Simulation summary

Within HSE06 hybrid DFT, trigonal BaNi2F6 (space group P-31m) (temperature: 300) (remark: without scattering by spins) is found to have a lattice thermal conductivity in its best direction at 300 K by the Boltzmann equation in HSE06 of 3.39 W/(m K), a mean lattice thermal conductivity with one isotope of each element at 300 K by the Boltzmann equation in HSE06 of 3.18 W/(m K), a lattice thermal conductivity along a at 300 K by the Boltzmann equation in HSE06 of 3.39 W/(m K), a lattice thermal conductivity along b at 300 K by the Boltzmann equation in HSE06 of 3.39 W/(m K) and a lattice thermal conductivity along c at 300 K by the Boltzmann equation in HSE06 of 2.73 W/(m K).
Within HSE06 hybrid DFT, monoclinic SrFe2O4 (space group P21) (temperature: 300) (remark: without scattering by spins) is found to have a lattice thermal conductivity in its best direction at 300 K by the Boltzmann equation in HSE06 of 1.85 W/(m K), a mean lattice thermal conductivity with one isotope of each element at 300 K by the Boltzmann equation in HSE06 of 1.64 W/(m K), a lattice thermal conductivity along a at 300 K by the Boltzmann equation in HSE06 of 1.73 W/(m K), a lattice thermal conductivity along b at 300 K by the Boltzmann equation in HSE06 of 1.47 W/(m K) and a lattice thermal conductivity along c at 300 K by the Boltzmann equation in HSE06 of 1.69 W/(m K).
Within HSE06 hybrid DFT, monoclinic Na2LaAg(BO3)2 (space group P21/c) (temperature: 300) is found to have a lattice thermal conductivity in its best direction at 300 K by the Boltzmann equation in HSE06 of 0.94 W/(m K), a mean lattice thermal conductivity with one isotope of each element at 300 K by the Boltzmann equation in HSE06 of 0.87 W/(m K), a share of the heat-carrying phonons' scattering that is by four-phonon collisions at 300 K by the Boltzmann equation in HSE06 of 23.1 %, a free path beyond which half of the heat is carried at 300 K by the Boltzmann equation in HSE06 of 5.6 nm, a lattice thermal conductivity along a at 300 K by the Boltzmann equation in HSE06 of 0.88 W/(m K) and a lattice thermal conductivity along b at 300 K by the Boltzmann equation in HSE06 of 0.92 W/(m K).
monoclinic Sc2S3 (space group C2/m) (temperature: 300) was studied in HSE06 hybrid DFT, where its lattice thermal conductivity in its best direction at 300 K by the Boltzmann equation in HSE06 equals 7.87 W/(m K), its mean lattice thermal conductivity with one isotope of each element at 300 K by the Boltzmann equation in HSE06 equals 5.06 W/(m K), its share of the heat-carrying phonons' scattering that is by four-phonon collisions at 300 K by the Boltzmann equation in HSE06 equals 6.2 %, its free path beyond which half of the heat is carried at 300 K by the Boltzmann equation in HSE06 equals 40.6 nm, its lattice thermal conductivity along a at 300 K by the Boltzmann equation in HSE06 equals 3.94 W/(m K) and its lattice thermal conductivity along b at 300 K by the Boltzmann equation in HSE06 equals 7.87 W/(m K).
In experiments on CuGaTe2 (I-42d), the thermal conductivity is 0.064 W/(cm K) (chalcopyrite). chalcopyrite CuGaTe2 (temperature: 300) was studied in HSE06 hybrid DFT, where its lattice thermal conductivity in its best direction at 300 K by the Boltzmann equation in HSE06 equals 10.26 W/(m K), its mean lattice thermal conductivity with one isotope of each element at 300 K by the Boltzmann equation in HSE06 equals 10.09 W/(m K), its share of the heat-carrying phonons' scattering that is by four-phonon collisions at 300 K by the Boltzmann equation in HSE06 equals 15.0 %, its free path beyond which half of the heat is carried at 300 K by the Boltzmann equation in HSE06 equals 160.5 nm, its lattice thermal conductivity along a at 300 K by the Boltzmann equation in HSE06 equals 9.73 W/(m K) and its lattice thermal conductivity along b at 300 K by the Boltzmann equation in HSE06 equals 9.73 W/(m K).